DFT results

Formula	Space group	System	Functional	Cleavage energy [J/m²]
3R-ZrCl2	-	ultrathin sheet, N = 2 layers	PBE+D3(BJ)	0.33
VHfS4	P2/m, monoclinic	ultrathin sheet, 1L	PBE+D3(BJ)	0.50
Bi4InSbTe9	Cm	sheet, 1 layer	MACE-MPA-0+D3(BJ) (machine-learned potential)	0.49
ordered In0.75Ga0.25Se	Pm, monoclinic	ultrathin sheet, N = 2 layers	PBE+D3(BJ)	0.31
BiSbTe3	P2_1/m, monoclinic	ultrathin sheet, N = 2 layers	PBE+D3(BJ)	0.47
ordered Hf0.75Zr0.25Se2	P2/m, monoclinic	ultrathin sheet, N = 2 layers	PBE+D3(BJ)	0.46
InTaS2Se2	Pm, monoclinic	ultrathin sheet, 1L	PBE+D3(BJ)	0.38
TaWMoS6	Cm, monoclinic	ultrathin sheet, 1L	r2SCAN+rVV10	0.39